Simulation summary

At the r2SCAN shifted to the HSE06 gap level, ordered Hf0.5Zr0.5O2 in P21/c, no. 14 shows a long-wavelength index of refraction of 2.04, an ion-clamped dielectric constant of 4.17, an optical constant n at 589 nm of 2.08, a double refraction at long wavelengths of 0.111, a Δn at 589 nm of 0.116 and an Abbe's number of 39. At the r²SCAN level, a substitutionally disordered alloy of HfTaSi in I4/mcm, no. 140 shows an E_f of -0.69 eV per atom. At the PBEsol+DMFT level, marcasite-type nickel diarsenide shows a largest persistent d-electron local moment in the paramagnet of 0.048 μB, a maximum short-time (τ = 0) d-shell moment of 1.030 μB and a quasiparticle mass renormalisation of 1.107. At the PBEsol level, a CaSn2Bi2(001) slab in Cmcm, no. 63 (film 6.9 angstroms in thickness) shows a N(E) within ~0.2 eV of EF of 0.639 states/eV per atom.